Computed values

| formula | space group | method | result |
|---|---|---|---|
| titanium tantalum germanide Ti2TaGe6 | C222 | PBEsol | unit-cell volume (18 atoms) 279.9 Å³ |
| Bi2GeO5 | C2/c | r2SCAN | unit cell volume (Z = 8) 1009 Å³; volume per atom 15.76 Å³ |
| praseodymium cadmium antimonide Pr2Cd3Sb4 | I4/mmm | r2SCAN+rVV10 | cell volume V 563.6 Å³; number of formula units Z 2 |
| CdCl2-type CoCl2 | R-3m | LDA | unit cell volume (hexagonal axes) 164.6 Å³; number of formula units Z 3; volume per atom 18.29 Å³ |
| ZrPd3 intermetallic | Pm-3m | EAM (force field) | cell volume (Z = 1) 68.54 Å³ |
| zirconium nitride Zr4N3 | I4/mmm | r2SCAN | unit cell volume 193.9 Å³; number of atoms in the cell 14 |
| YBS3 | Pna21 | HSEsol | unit cell volume (Z = 4) 370.2 Å³ |
| Zr2RuZn intermetallic | P4/mmm | LDA | volume of the conventional unit cell (4 atoms) 67.75 Å³ |
| LaAu4Sb | F-43m | PBEsol | cell volume 504.0 Å³; number of formula units Z 4 |
| BrCl8Sb | C2 | r2SCAN+D4 | unit-cell volume 589.2 Å³; number of atoms in the cell 20 |
| BN | F-43m | PBEsol, at 300 K with vibrations, on the crystal relaxed again in that | cell volume V (8 atoms) 47.44 Å³ |
| Be3BrF5 | C2 | r2SCAN | volume of the conventional unit cell 276.1 Å³; number of atoms in the cell 18 |
| terbium niobium oxide Tb3NbO7 | C2221 | r2SCAN | unit cell volume (Z = 4) 591.8 Å³ |
| copper lead phosphide CuPb2P3 | Imm2 | r2SCAN | cell volume V 293.9 Å³; number of formula units Z 2; volume per atom 24.49 Å³ |
| B11 AgTi | - | EAM (force field) | cell volume 70.80 Å³; number of atoms in the cell 4; volume per atom 17.70 Å³ |
| HfNb3C4 | C2/m | r2SCAN | cell volume V (Z = 2) 184.3 Å³ |